First-principles data

[r²SCAN+U] KLi3Fe(C2O4)3 (C2/c): average QTAIM atomic volume of K = 20.9 Å³, average QTAIM atomic volume of Li = 3.0 Å³, average QTAIM atomic volume of Fe = 9.9 Å³, average QTAIM atomic volume of C = 5.4 Å³, average QTAIM atomic volume of O = 16.9 Å³
[PET-OMAD-S (machine-learned potential)] Nb2GaC MAX phase: volume per atom = 14.2 Å³ per atom
[r²SCAN+U] GaMoF6 (R-3, no. 148), for T = 300 K: lattice thermal conductivity along the a axis = 9.1 W/(m·K), LTC along the b-axis = 9.1 W/(m·K), κ_ph ∥ c = 13 W/(m·K)
[PBEsol] Sc2SbTe (R3m, no. 160): lowest zone-center optical phonon frequency (negative if imaginary) = 108.0 cm^-1, e-ph resistivity at 300 K (I ∥ ab) = 37.04 μΩ·cm, phonon-limited resistivity along the c axis at 300 K = 100.7 μΩ·cm, electron-phonon coupling strength λ = 0.304, electronic mean free path ℓ at 300 K = 4.594 nm
[r²SCAN+rVV10] C28H24N2O4S4 (P-1, no. 2): nearest-neighbour C–H distance = 1.08 Å, nearest-neighbour C–O distance = 1.21 Å, C–C nearest-neighbor distance = 1.37 Å, nearest-neighbour C–N distance = 1.40 Å, nearest-neighbour C–S distance = 1.70 Å
[r²SCAN] Y3Pd5Si (Imma): average QTAIM atomic volume of Y = 15.1 Å³, average QTAIM atomic volume of Pd = 22.6 Å³, average QTAIM atomic volume of Si = 12.8 Å³
[r²SCAN] PtAu6Zn10 (P-31m, no. 162): Fermi-level DOS projected onto Pt 5d orbitals (per eV per Pt atom) = 0.20, Fermi-level DOS projected onto Au 5d orbitals (per eV per Au atom) = 0.046, Fermi-level DOS projected onto Zn 3d orbitals (per eV per Zn atom) = 0.005
[r²SCAN] CsPm3F10 (Fm-3m, no. 225): volume per atom = 15.6 Å³ per atom
[r²SCAN+rVV10] C24H20N4O4 (P-1, no. 2): density of states effective mass for electrons = 5.4 m_0, effective density of states in the conduction band at 300 K = 3.2e+20 per cm³, energy distance from the lowest conduction band to the next = 0.17 eV, hole mass = 2.4 m_0, valence-band density-of-states effective mass = 4.3 m_0, VB effective density of states at 300 K = 2.3e+20 per cm³
[r²SCAN] KCuScS3 (P21/m): color coordinate L* = 45, a* value = 7, b* value = -10, chroma in the CIE L*a*b* colour space = 12
[HSE06] Na3Y3NpSe8 (R-3m): calculated band gap = 2.42 eV
[r²SCAN] Ga5As3S3 (Pmm2, no. 25): heat of formation = -0.60 eV per atom
[r²SCAN+rVV10 shifted to the HSE06 gap] RbLiSe (P4/nmm): direct absorption edge (α = 1 μm⁻¹) = 3.48 eV, calculated absorption edge offset above E_g = 0.10 eV, direct absorption edge (α = 10 μm⁻¹) = 4.09 eV, direct absorption coefficient at 589 nm = 0.00 per μm, ideal solar cell efficiency η (thickness L = 0.5 μm, direct absorption) = 1.3 %
[PBEsol] NbFe6Ir (P4/mmm): D(E) averaged from about 0.2 eV below to about 0.2 eV above E_F = 0.827 states/eV per atom, spin polarisation of the electronic states near the Fermi level = -8.18 %, largest local magnetic moment (spin contribution) = 2.590 μB, orbital magnetic moment of the most magnetic element = 0.070 μB
[r²SCAN] LaCdSbO (P4/nmm, no. 129): average self-force constant of La = 133 N/m, average self-force constant of Cd = 71 N/m, average self-force constant of Sb = 95 N/m, average self-force constant of O = 99 N/m
[r²SCAN+rVV10 shifted to the HSE06 gap] Tl3DyAc2Te6 (C2/m, no. 12): n(0) = 2.88, ion-clamped dielectric constant = 8.27, n at 589 nm = 3.29, birefringence in the long-wavelength limit = 0.014, birefringence at 589 nm = 0.006, direct absorption edge (α = 1 μm⁻¹) = 2.42 eV
[PBEsol] Pt2Pd2Fe3Co3 (Pmm2, no. 25), 1:1 superlattice: magnetic moment = 1.47 μB/atom
[r²SCAN] Ca4PtO6 (12-32) (R-3c, no. 167): surface energy = 1.31 J/m^2
[r²SCAN+rVV10] Na3Ce2VSe6 (C2/m, no. 12): Drude plasma frequency = 0.19 eV, root-mean-square Fermi velocity = 0.15 ×10⁵ m/s, resistivity–mean free path product (ρλ) = 244 ×10⁻¹⁶ Ω m², lowest plasma frequency ω_p = 0.13 eV, largest principal plasma frequency = 0.22 eV, resistivity scaling figure of merit ρλ for the best axis = 176 ×10⁻¹⁶ Ω m²
[r²SCAN] RaPbSi2O6 (Cmcm), at 300 K: 90% thermal conductivity accumulation frequency = 578 cm^-1
[r²SCAN] La3Mn2N6 (I4/mmm, no. 139): average Bader charge of La = 1.91 e, average Bader charge of Mn = 1.52 e, average Bader charge of N = -1.46 e
[PET-OMAD-S (machine-learned potential)] ScHfAg4 (P4/mmm) (remark: without LO-TO splitting): top zone-centre optical mode = 224 cm^-1
[r²SCAN] TlSc2IO8 (Cmmm, no. 65): nearest-neighbour I–O distance = 1.88 Å, nearest-neighbour Sc–O distance = 2.06 Å, nearest-neighbour Tl–O distance = 2.07 Å
[r²SCAN with spin–orbit coupling] Sr5P4 (Cmce, no. 64), n-type carriers (remark: The undoped crystal's own electrons and holes change the coefficient by 10 μV/K or more up to 10¹⁸ per cm³ at 900 K, and the second set's often at heavier doping and lower temperature too. Those values hang on the gap, and on giving electrons and holes the same relaxation time. r2SCAN usually makes a gap too narrow. HSE06 gives these bands a gap of 1.49 eV): thermopower S with 1e+18 carriers/cm³ at 300 K = -709 μV K⁻¹, thermopower S with 1e+19 carriers/cm³ at 300 K = -511 μV K⁻¹, thermopower S with 1e+20 carriers/cm³ at 300 K = -315 μV K⁻¹, thermopower S with 1e+21 carriers/cm³ at 300 K = -129 μV K⁻¹